Computed values

According to r²SCAN, monoclinic RhMgYSi₂ in C2/m has an absorptive part ε_2 of the interband dielectric function averaged from 800 to 2500 nm of 24.